Simulation summary

| formula | symmetry | functional | result |
|---|---|---|---|
| rock-salt CaSe | Fm-3m | r2SCAN meta-GGA | cell volume V 209.0 Å³; number of atoms in the cell 8 |
| Cr2Se2Cl | Pnma, orthorhombic | r2SCAN meta-GGA | cell volume V (20 atoms) 416.6 Å³; volume per atom 20.83 Å³ |
| SrAgI6 | P-1, triclinic | DFT (PBEsol) | cell volume V (Z = 1) 340.6 Å³ |
| In6GaBN8 | P-42m, tetragonal | GFN1-xTB (tight binding) | cell volume V 239.5 Å³; number of formula units Z 1 |
| Y2Ag2Au | I4/mmm, tetragonal | r2SCAN meta-GGA | cell volume V (10 atoms) 219.6 Å³ |
| Co3RuNi2Ga6 | I4mm, tetragonal | DFT (PBEsol) | cell volume V 286.9 Å³; number of atoms in the cell 24 |
| Cs2NiBr5 | I4mm, tetragonal | r2SCAN meta-GGA | cell volume V (Z = 2) 605.8 Å³; volume per atom 37.86 Å³ |
| double perovskite La2MgMnO6 | - | r2SCAN+U | cell volume V (20 atoms) 234.0 Å³ |
| D022 TaPd3 | I4/mmm | SevenNet-l3i5 (machine-learned potential) | cell volume V (Z = 2) 125.2 Å³ |
| Y4Hf3O12 | P-1, triclinic | r2SCAN meta-GGA | cell volume V (38 atoms) 495.1 Å³; volume per atom 13.03 Å³ |
| Cu4SiCO6 | C2, monoclinic | MACE-MPA-0 (machine-learned potential) | cell volume V (Z = 2) 356.4 Å³ |
| PbHo5Te4 | I4/m, tetragonal | r2SCAN+rVV10 | cell volume V (20 atoms) 571.2 Å³ |
| ZrWC | P3m1, trigonal | WC | cell volume V (3 atoms) 42.62 Å³; volume per atom 14.21 Å³ |
| Mg3HgTe4 | P-43m, cubic | RPBE | cell volume V 289.2 Å³; number of formula units Z 1 |
| NaC6O3N3H15Br | P31c, trigonal | HSE06+D3 | cell volume V (58 atoms) 486.6 Å³ |
| MgHg4S2Se3 | Imm2, orthorhombic | DFT (PBEsol) | cell volume V 540.0 Å³; number of formula units Z 2; volume per atom 27.00 Å³ |
| Ba2AgAs | R-3m, rhombohedral | PET-OMat-S+D3(BJ) (machine-learned potential) | cell volume V (hexagonal axes) 469.5 Å³; number of atoms in the cell 12 |
| Ta5Mo | C2/m | r2SCAN meta-GGA | cell volume V (12 atoms) 211.2 Å³ |
| IrRhZnSn | F-43m, cubic | r2SCAN meta-GGA | cell volume V (16 atoms) 241.7 Å³ |
| hexagonal zinc telluride | P63mc, hexagonal | r2SCAN meta-GGA | cell volume V (4 atoms) 114.4 Å³; volume per atom 28.60 Å³ |
| VNbO4 | P-4m2, tetragonal | PET-OMat-S (machine-learned potential) | cell volume V (Z = 1) 62.71 Å³ |
| Ag3SbS4 | I-42m, tetragonal | r2SCAN meta-GGA | cell volume V (Z = 2) 388.0 Å³; volume per atom 24.25 Å³ |
| CaCuGe | P63/mmc | r2SCAN meta-GGA | cell volume V (Z = 2) 123.3 Å³ |
| ScLiO2 | P63/mmc | r2SCAN+D3(BJ)-ATM | cell volume V 98.97 Å³; number of atoms in the cell 8 |
| IrTe5 | P-3m1, trigonal | vdW-DF-cx | cell volume V 165.3 Å³; number of atoms in the cell 6 |
| magnesite (magnesium carbonate) | R-3c, rhombohedral | HSE06 hybrid DFT | cell volume V (hexagonal axes) 280.2 Å³; number of formula units Z 6 |
| BaNiS2 | P4/nmm | DFT (PBEsol) | cell volume V 165.7 Å³; number of atoms in the cell 8 |
| SrCaPd2O6 | Amm2 | r2SCAN meta-GGA | cell volume V 234.8 Å³; number of formula units Z 2; volume per atom 11.74 Å³ |
| CuPt-ordered InGaP2 | R3m | GFN1-xTB (tight binding) | cell volume V (hexagonal axes) 289.4 Å³; number of formula units Z 3 |
| zinc tungstate (ZnWO4) | P2/c, monoclinic | PBEsol, at 300 K with vibrations, on the crystal relaxed again in that | cell volume V (Z = 2) 132.4 Å³; volume per atom 11.03 Å³ |
| WMoO5 | I4mm, tetragonal | DFT (PBE) | cell volume V (Z = 2) 250.4 Å³ |
| GdNi4Ge | Cmmm, orthorhombic | r2SCAN meta-GGA | cell volume V (Z = 2) 166.2 Å³; volume per atom 13.85 Å³ |